amorphous Sb22Te59Se19
functional: r²SCAN with HSE06's shift
remark: a learned potential made the glass
index of refraction at 1550 nm: 4.644

amorphous antimony-tellurium-sulfur (47 at.% Sb, 16 at.% Te and 37 at.% S)
functional: r²SCAN with HSE06's shift
remark: a learned potential made the glass
index of refraction at 1550 nm: 3.666